Computed values

Q: What does r2SCAN+rVV10 give for ordered Hf0.5Zr0.5Se0.5S2.5 (Pm) (remark: the crystal is unstable)?
A: The energy released on O2 uptake is 6.92 eV per molecule.